Task: estimate the r2SCAN result for Ca5P3H (P63/mcm).
Answer: static dielectric constant κ 32.2

Q: What does r2SCAN give for cryolite-type sodium hexafluorogallate?
A: The static dielectric constant κ is 7.1.